{"compound": "Y2AuGa2", "space_group": "C2/m, #12", "method": "DFT-r2SCAN", "plasma frequency [eV]": 2.81, "rms Fermi velocity [×10⁵ m/s]": 4.13, "resistivity times mean free path [×10⁻¹⁶ Ω m²]": 27.3, "lowest plasma frequency [eV]": 2.06, "highest plasma frequency [eV]": 3.60, "resistivity times mean free path along best axis [×10⁻¹⁶ Ω m²]": 17.9}